Calculated properties

* Y2Co3GaO8 [P-1]: r2SCAN unit cell volume (Z = 2) 341.3 Å³
* Rb2CuCl4 (rubidium tetrachlorocuprate(II)) [P2_1/c]: r2SCAN+rVV10 volume of the unit cell (14 atoms) 409.9 Å³
* TaSi2 [I4/mmm]: PET-OMat-S (machine-learned potential) unit cell volume 88.62 Å³, number of formula units Z 2, volume per atom 14.77 Å³
* lithium calcium indium fluoride LiCaInF6 [P-31c]: MACE-MPA-0 (machine-learned potential) cell volume 251.6 Å³, number of formula units Z 2
* KSnBO3 [P-3m1]: r2SCAN conventional cell volume (Z = 2) 187.2 Å³
* γ-lead tetragermanate: HSE06 unit cell volume 358.4 Å³, number of formula units Z 2
* Hf(TeO3)2 [P2_1/c]: PBE conventional cell volume (Z = 2) 389.0 Å³, volume per atom 21.61 Å³
* beryllium aluminum oxide Be2Al2O5 [C2/c]: PBE unit cell volume (36 atoms) 295.6 Å³
* ordered AlSb0.5P0.5 [P-4m2]: r2SCAN cell volume 98.72 Å³, number of atoms in the cell 4
* La3SbN2 [C2/m]: r2SCAN unit cell volume (Z = 4) 580.6 Å³, volume per atom 24.19 Å³
* tantalum ruthenium antimonide TaRuSb [F-43m]: PBEsol volume of the conventional unit cell (Z = 4) 229.7 Å³
* NiAu2Zn3 intermetallic [P4/mmm]: r2SCAN unit cell volume 85.62 Å³, number of atoms in the cell 6
* Cd2HgBe2S5 [R3m]: r2SCAN cell volume V (hexagonal axes) 624.2 Å³, number of formula units Z 3
* Ca2AgAl7 intermetallic [P-4m2]: r2SCAN volume of the unit cell 207.5 Å³, number of atoms in the cell 10
* barium strontium chloride Ba2SrCl6 [P-62m]: PET-OMat-S (machine-learned potential) cell volume 258.6 Å³, number of formula units Z 1
* BeB2CN4 [I-42m]: r2SCAN unit cell volume (Z = 2) 95.68 Å³
* LiSe2 [Pa-3]: LDA unit cell volume 235.4 Å³, number of atoms in the cell 12
* ordered ScZrSe0.5S2.5 [Pm]: PBEsol volume of the unit cell 213.9 Å³, number of atoms in the cell 10
* MgCO3 (magnesium carbonate) [P321]: r2SCAN unit cell volume 141.3 Å³, number of formula units Z 3
* FeCoPtNi [Pmmm]: PBEsol volume of the conventional unit cell (Z = 1) 47.66 Å³
* sulvanite-type Cu3NbS4 [P-43m]: HSE06 volume of the conventional unit cell (Z = 1) 172.4 Å³
* barium silver germanide BaAgGe3 [I4mm]: HSE06 volume of the conventional unit cell (Z = 2) 230.4 Å³
* lanthanum indium nitride La2InN [P6_3/mmc]: r2SCAN volume of the conventional unit cell 206.2 Å³, number of formula units Z 2, volume per atom 25.77 Å³
* KNaTlPO4 [P2_1/m]: r2SCAN volume of the unit cell 248.6 Å³, number of atoms in the cell 16